Simulation summary

ZrMnGe2 (Pbam, No. 55) by r2SCAN (remark: metallic, and in good metals electrons carry most of the heat) -> ratio of bulk modulus to shear modulus 1.15, longitudinal wave velocity 5.17 km s⁻¹, vt 3.28 km s⁻¹, mean sound velocity vm 3.61 km s⁻¹, θD 422 K, minimum lattice thermal conductivity 1.0 W m⁻¹ K⁻¹
Sr3Ir2Ga9 (Immm) by r2SCAN -> nearest-neighbour Ir–Ga distance 2.50 Å, nearest-neighbour Ga–Ga distance 2.67 Å, nearest-neighbour Sr–Ga distance 3.16 Å